Compound	Symmetry	Functional	Remark	Net moment per formula unit [μB]
Co₄RuFeSc₂C₂	I4/mmm	r2SCAN+SOC	another spin order may be lower	4.08
NiRb₂F₆	P3̄m1	DFT-r2SCAN	-	0.00
La₂CaSe₄	Fd3̄m	r2SCAN+rVV10	-	0.00
CuAgPtCo	Pmm2	rMS-RPBEl	another spin order may be lower	2.22
MgH2	Pbca	r2SCAN+rVV10	-	0.00
Pa₂SrSe₅	I4/mcm	r2SCAN+rVV10	-	2.0
InPd₂Se₃	P3̄m1	DFT-r2SCAN	-	0.00
Fe6CoAl	R-3m	DFT-r2SCAN	-	17.06
GaZnNa₂F₇	Imma	DFT-r2SCAN	-	0.00
ErBO₃	P1̄	PBE0	4f moments left out	0.00
Ga₂Rh₃Sr	P6/mmm	DFT-PBEsol	-	0.00
V₈Bi₇CaO₃₂	P1	DFT-r2SCAN	-	0.00
Zn₃HgTe₄	I4̄2m	DFT-r2SCAN	-	0.00
Hf2Ge3Te	Cmcm	r2SCAN+rVV10	-	0.00
Al₂Co₃Mn	P4/mmm	OFR2	other calculations of this phase find no net moment	4.24
V₄MgSe₈	C2/m	DFT-r2SCAN	-	6.03
SrAg2GeSe4	I222	DFT-HSE06	-	0.00
AgCuNa₄As₂	C2/m	r2SCAN+rVV10	-	0.00
IrTa₆Si	Pm3̄	DFT-r2SCAN	-	0.00
TaLuPb₂O₆	P2₁/c	r2SCAN+rVV10	-	0.00
Pu2O2Se	P-3m1	HSE12s	-	10.0
Na2CdZnF6	P21/c	DFT-r2SCAN	-	0.00
GdTiO3Cl	C2/m	PBE+U	other calculations of this phase find no net moment	7.00
Bh PtCo	-	DFT-r2SCAN	-	2.4
ZnCuTeI	P3m1	DFT-HSE06	-	0.00
WInN₃	R3̄m	DFT-r2SCAN	-	0.00
CuZrGe₂	P4/nmm	DFT-r2SCAN	-	0.00
AlCuO₂	I4̄m2	DFT-HSE06	-	0.00
NaSbO₃	C2/c	DFT-r2SCAN	-	0.00
CuAg₅B₁₀O₁₈	P2₁	DFT-r2SCAN	-	0.00
LaSc2Ga2	I4/mmm	DFT-r2SCAN	-	0.00
MnIrTe₄	P2/m	r2SCAN+rVV10	other calculations of this phase find no net moment	3.03